| Compound | Space group | Functional | ΔEf [eV per atom] |
|---|---|---|---|
| Mn₃NbP₄O₁₆ | P1 | r2SCAN+U | -2.46 |
| Y4Se3STe2 | C2 | vdW-DF3-opt1 | -1.85 |
| AlNiTi | Amm2 | r²SCAN | -0.53 |
| Al₂Pt₈Si | C2/m | r²SCAN | -0.68 |